Simulation summary

According to r²SCAN+rVV10, CsSb4O6I (P6/mmm) has a calculated minimum direct band gap with spin-orbit coupling of 2.94 eV.